Calculated properties

Gd₄Co₃Ga₁₆ (space group P4/mmm) by DFT-r2SCAN => bulk modulus B 95 GPa
Al₂WO₆ (space group P3̄1m) by MGGAC => theoretical E_gap 2.97 eV
ZnGaCrO₄ (space group Imma) by r²SCAN+U => K/G 2.35, speed of sound (longitudinal) 7.33 km/s, shear-wave speed cs 3.82 km/s, average speed of sound 4.27 km/s, Debye temperature 584 K, κL,min 1.8 W/(m K)
TlCuMn₂Cl₆ (space group C2/c) by r²SCAN+U+rVV10 => volume 26.6 Å³ per atom